First-principles data

According to optB86b-vdW, tetrahydroxydiborane (No. 14) has a volume of the unit cell (40 atoms) of 346.8 Å³. According to r2SCAN+rVV10+SOC, ordered TiIn₀.₅Al₀.₅ (No. 123) has a volume of the unit cell of 69.26 Å³, a number of atoms in the cell of 4 and a volume per atom of 17.31 Å³.